Computed values

r2SCAN run on trigonal TiGaN2 (space group P3m1) finished: volume = 10.4 A^3/atom
r2SCAN run on monoclinic SrBF5 (space group C2/c) finished: volume = 18.1 A^3/atom
r2SCAN run on tetragonal Au4MgSr2Ge3 (space group P-4m2) finished: electronic density of states near the Fermi level (within about 0.4 eV) = 0.376 states/eV per atom
r2SCAN run on orthorhombic La2OSe2 (space group Ibam) finished: theoretical minimum direct band gap = 1.444 eV
MACE-MPA-0 (machine-learned potential) run on tetragonal ordered Sr0.8Ca0.2O (space group I4/m) finished: Voigt–Reuss–Hill shear modulus = 58.83 GPa, Young's modulus (Voigt–Reuss–Hill average) = 144.3 GPa, second-order elastic constant C11 = 169.0 GPa, second-order elastic constant C12 = 48.52 GPa, second-order elastic constant C13 = 46.24 GPa, second-order elastic constant C33 = 170.6 GPa
HSE06 run on monoclinic PbSnMg2S2Se2 (space group Cm), uniaxial [001] strain of -1% finished: theoretical E_gap = 1.55 eV
r2SCAN+U run on tetragonal Mn2Sm2RaO7 (space group I4/mmm) (remark: 4f levels left out) finished: total magnetic moment without the 4f contribution = 8 μB per formula unit, magnetization excluding 4f moments = 0.59 T, percent spin polarization at the Fermi level excluding 4f moments = 100
r2SCAN-L run on cubic ordered W0.625Mo0.375 (space group Im-3m) finished: volume = 16.0 A^3/atom
r2SCAN run on hexagonal Fe2Mg (space group P63/mmc) finished: slope of ln(magnetic moment) vs. ln(volume) = 0.66, bulk modulus of elasticity = 94.3 GPa
r2SCAN run on cubic Ni4ScCa (space group F-43m) finished: principal component of the electric field gradient at the calcium site = 0.00 ×10²¹ V/m², principal component of the electric field gradient at the scandium site = 0.00 ×10²¹ V/m², principal component of the electric field gradient at the nickel site = -3.25 ×10²¹ V/m², quadrupole asymmetry parameter for nickel = 0.00, Ni NQCC (absolute value) = 12.7 MHz, highest ν_NQR(Ni) = 6.36 MHz
r2SCAN run on tetragonal SnNbRu2 (space group I4/mmm) finished: largest sphere-integrated spin magnetic moment = 0.55 μB
r2SCAN run on Ti3TaN4 (space group Pm-3m), (210) surface, ending in half a plane of Ti2N2 over TiTaN2 finished: averaged surface energy E_surf = 2.32 J/m², average of the principal surface stresses (mean of both faces, tension positive) = 2.5 N/m
r2SCAN run on hexagonal AlIrMg2 (space group P63/mmc) finished: principal component of the electric field gradient at the magnesium site = -0.97 ×10²¹ V/m², quadrupole asymmetry parameter for magnesium = 0.00, Mg NQCC (absolute value) = 4.67 MHz, highest ν_NQR(Mg) = 1.40 MHz, principal component of the electric field gradient at the aluminum site = 5.31 ×10²¹ V/m², quadrupole asymmetry parameter for aluminum = 0.00
r2SCAN run on trigonal AlIn2La3 (space group P-3m1) finished: average QTAIM atomic volume of La = 26.1 Å^3, average QTAIM atomic volume of In = 34.5 Å^3, average QTAIM atomic volume of Al = 32.5 Å^3
r2SCAN+rVV10 run on trigonal PdYKCl6 (space group P312) finished: net spin moment = 0.00 μ_B/atom
r2SCAN run on Mn3CoAs4 (space group P2/m) finished: spontaneous magnetization = 1.04 T, electron spin polarisation at εF = 33 %
HSE06 run on orthorhombic AlBa3S4Br (space group Pnma) finished: theoretical Eg^dir = 4.22 eV, theoretical Eg (with SOC) = 4.12 eV
PET-OMat-S (machine-learned potential) run on tetragonal Ga3Rh2Ni (space group P4/mmm) finished: lowest optical phonon frequency at Γ (imaginary shown as negative) = 73.16 cm^-1
r2SCAN-L run on tetragonal WVSi4 (space group P4/mmm), Ge_{Si} defect (next to 5 Si, 1 V and 4 W), site fraction 1/16 (remark: doubtful: it includes the strain energy of another functional's geometry) finished: ΔE_sub = 0.68 eV
r2SCAN+rVV10 run on BaCeBr6 (space group Cc) finished: conduction-band density-of-states effective mass = 39 m₀, CB effective density of states at room temperature = 6.1e+21 cm^-3, E_CB2 − E_CB1 = 0.00 eV, valence-band hole effective mass = 6.9 m₀, valence band DOS mass = 7.2 m₀, VB effective density of states at room temperature = 4.9e+20 cm^-3
r2SCAN run on La2RhZn2 (space group C2/m) finished: elastic constant C46 = -1.6 GPa
HSE06+D3(BJ) run on monoclinic TaZrHf2Se8 (space group Pm), 2D sheet, 2 layers thick finished: theoretical E_gap = 0.00 eV
r2SCAN run on cubic Sc2LaO4 (space group Fd-3m) finished: R at λ = 450 nm = 7 %, R at λ = 550 nm = 4 %, R at λ = 633 nm = 2 %, R at λ = 650 nm = 2 %
HSE06 run on tetragonal ordered MgTe0.2Se0.8(1110) surface (space group I-4m2), top layer Mg5TeSe4, then Mg5TeSe4, from the bulk band edges finished: surface ionization energy = 6.12 eV
PBEsol run on InAl3AsSb3 (space group Amm2) finished: theoretical minimum direct band gap = 0.314 eV
r2SCAN+rVV10 run on orthorhombic AlBa3Sb3 (space group Cmce), T = 600 K finished: lattice heat conductivity = 0.65 W m⁻¹ K⁻¹, κL (isotopically pure) = 0.65 W m⁻¹ K⁻¹, lattice thermal conductivity κL for 100 nm grains = 0.54 W m⁻¹ K⁻¹, phononic thermal diffusivity = 0.60 mm²/s, isochoric heat capacity Cv = 1.07 MJ/(m³ K), heat-capacity-weighted anharmonic linewidth-to-frequency ratio in percent = 3.3
r2SCAN+SOC run on tetragonal IrYSi3 (space group I4mm) (remark: The undoped crystal's own electrons and holes change the coefficient by 10 μV/K or more up to 10²¹ per cm³ at 300 K, up to 10²¹ at 600 K and up to 10²¹ at 900 K, and the second set's often at heavier doping and lower temperature too. Those values hang on the overlap, and on giving electrons and holes the same relaxation time. HSE06 gives these bands no gap) finished: intrinsic Saa(300 K) = 1 μV/K, intrinsic Saa(600 K) = 1 μV/K, intrinsic Saa(900 K) = 0 μV/K, Seebeck coefficient Sc of the undoped material at room temperature = 4 μV/K, Seebeck coefficient Sc of the undoped material at 600 K = 8 μV/K, Seebeck coefficient Sc of the undoped material at 900 K = 12 μV/K
r2SCAN run on CsPN2 (space group Cmce) finished: net spin moment = 0.00 μ_B/atom
r2SCAN+SOC run on rhombohedral BiAg3S3 (space group R3c) (remark: The undoped crystal's own electrons and holes change the coefficient by 10 μV/K or more up to 10¹⁸ per cm³ at 900 K, and the second set's often at heavier doping and lower temperature too. Those values hang on the gap, and on giving electrons and holes the same relaxation time. r2SCAN usually makes a gap too narrow. HSE06 gives these bands a gap of 1.28 eV) finished: intrinsic conductivity normalised by the relaxation time τ at 600 K = 0.0027 ×10¹⁸ per Ω m s, intrinsic conductivity normalised by the relaxation time τ at 900 K = 0.059 ×10¹⁸ per Ω m s
HSE06+SOC run on YZnSn (space group P63/mmc) finished: intrinsic Saa(600 K) = -14 μV/K, intrinsic Saa(900 K) = -18 μV/K, Seebeck coefficient Sc of the undoped material at 900 K = -56 μV/K
r2SCAN run on samarium aluminate perovskite, T = 600 K finished: lattice heat conductivity = 4.6 W m⁻¹ K⁻¹, κL (isotopically pure) = 4.6 W m⁻¹ K⁻¹, lattice thermal conductivity κL for 100 nm grains = 3.7 W m⁻¹ K⁻¹, phononic thermal diffusivity = 1.3 mm²/s, isochoric heat capacity Cv = 3.64 MJ/(m³ K), heat-capacity-weighted anharmonic linewidth-to-frequency ratio in percent = 4.2
SCAN+rVV10 run on orthorhombic CuNiY (space group Pmma), (100) in-plane biaxial strain of +2%, no out-of-plane cell relaxation finished: theoretical E_gap = 0.00 eV